First-principles data

[r²SCAN] BaSr3Al8 (Pmm2): unit-cell volume (12 atoms) = 308.3 Å³
[r²SCAN] cubic K8Se3S (Pm-3m): unit cell volume = 441.4 Å³, number of formula units Z = 1